Q: What does r2SCAN+rVV10 give for PdVSe5 in Cmcm?
A: The ρ × λ (worst axis) is 583 ×10⁻¹⁶ Ω m².